First-principles data

| crystal | symmetry | functional | calculated excess of the least direct gap over the band gap by G0W0, before the exciton [eV] |
|---|---|---|---|
| LiBO$_{2}$ (lithium metaborate) | P4$_{1}$2$_{1}$2 | G0W0@r²SCAN | 0.18 |
| CaSnSiO$_{5}$ | C2/c | G0W0@r²SCAN | 0.10 |
| SrSiF6 | Fm-3m | G0W0@r²SCAN | 0.00 |